Calculated properties

## PtAg (P4/mmm, #123), (1,1) superlattice
DFT-PBEsol results
ρ_0 × λ (∥ c): 14.86 10⁻¹⁶ Ω m²

## RhIr5 (P4/mmm, #123)
DFT-r2SCAN results
ρ_0 × λ (∥ c): 4.638 10⁻¹⁶ Ω m²